Computed values

| Crystal | Space group | System | Method | Vacancy-induced change in total magnetic moment [Bohr magnetons] |
|---|---|---|---|---|
| LaIn$_3$S$_6$ | P2$_1$/m | V$_\text{S}^{0}$ | r2SCAN+rVV10 | 0.00 |